First-principles data

Calculations on HgMnBr3 [C2/m] with hybrid DFT (HSE06) yield a theoretical band gap of 3.20 eV.

Calculations on RbTaS3 [#11] with hybrid DFT (HSE06) yield a theoretical band gap of 1.51 eV.

Calculations on Pb2SnSSe2(100) [#44] (6.3 Å film) with hybrid DFT (HSE06) yield a theoretical band gap of 0.62 eV.

With hybrid DFT (HSE06), we obtain for RbCo2RhCl8 [#148] a theoretical band gap of 3.00 eV.

With DFT (r2SCAN), we obtain for GaSi3C3N [#6] a theoretical band gap of 3.03 eV.

With hybrid DFT (HSE06), we obtain for Zr4AlC2Sb [#187] a theoretical band gap of 0.00 eV.

Calculations on La2MgNi2 [#71] with DFT (r2SCAN) yield a theoretical band gap of 0.00 eV.

With hybrid DFT (HSE06), we obtain for Rb4RuO4 [#12] (on the lattice of Cs4RuO4) a theoretical band gap of 1.95 eV.

Calculations on Cu2Fe3Nb(PO4)6 [P1] with r²SCAN+U yield a theoretical band gap of 1.37 eV.

Calculations on HfMoTi2N4 [Pmm2] with hybrid DFT (HSE06) yield a theoretical band gap of 0.00 eV.

With hybrid DFT (HSE06), we obtain for MoCo2NiAl2 [#107] (remark: doubtful: it relaxed to a cell whose proportions differ from the given one's by over 8%) a theoretical band gap of 0.00 eV.

Calculations on Hf3Mn2Ir(110) [#123] (8.9 Å film) with DFT (r2SCAN) yield a theoretical band gap of 0.00 eV.

With DFT (r2SCAN), we obtain for Ti12ZnSn3 [#47] a theoretical band gap of 0.00 eV.

With hybrid DFT (HSE06), we obtain for CuPdF4 [#14] a theoretical band gap of 2.73 eV.

With hybrid DFT (HSE06), we obtain for SrCaSn [#189] a theoretical band gap of 0.31 eV.

Calculations on SrLa2SnC [#123] with hybrid DFT (HSE06) yield a theoretical band gap of 0.00 eV.